Calculated properties

| Compound | Space group | Method | Highest frozen-ion linear electro-optic coefficient [pm/V] |
|---|---|---|---|
| BaTa6O16 | Amm2 | r2SCAN meta-GGA | 0.37 |
| MgTiMoO6 | P42nm | r2SCAN meta-GGA | 0.98 |
| B1 Cl4 K1 O12 S4 | #9 | r2SCAN meta-GGA | 0.28 |